## KBaScGe₂O₇ (P1̄)
r2SCAN meta-GGA results
volume of the unit cell (24 atoms): 344.6 Å³

## Cu8Mn7FeO16 (P-1)
r2SCAN+U results
unit cell volume: 369.3 Å³
number of formula units Z: 1

## Ag₂ZnRuO₄ (P2/c)
r2SCAN meta-GGA results
cell volume: 202.7 Å³
number of formula units Z: 2

## PtNiSi₂ (Pmn2₁)
r2SCAN meta-GGA results
volume of the unit cell: 108.8 Å³
number of atoms in the cell: 8

## Sn₂HfZrO₆ (Fm3̄m)
DFT (PBEsol) results
volume of the unit cell: 556.4 Å³
number of formula units Z: 4

## LuScTa₂O₈ (Cm)
DFT (PBE) results
unit cell volume (Z = 2): 350.3 Å³

## GdCuSi (P4/nmm)
DFT (PBEsol) results
unit cell volume (6 atoms): 108.9 Å³

## In₅P₂As₃ (Cm)
PET-OMAD-S (machine-learned potential) results
cell volume V: 541.1 Å³
number of atoms in the cell: 20
volume per atom: 27.06 Å³